## Mn2Fe3Al4 (P-3m1)
r2SCAN+DMFT at 600 K with a fixed double counting results
visible light transmittance of a 10 nm metal film (DMFT): 30 %
band gap in the paramagnetic state (DMFT optics): 0.0 eV
conductivity spectral weight from 0 to 0.5 eV in DMFT, normalised to its band-theory value: 73 %
absorption coefficient at a wavelength of 5000 nm from dynamical mean-field theory: 25.7 per μm
R(5000 nm) from DMFT: 82 %
share of incident solar energy absorbed by a flat surface in DMFT: 45.3 %